Computed values

BaAuTl3 (space group I4mm) was studied in r2SCAN, where its enthalpy of formation equals -0.4 eV per atom.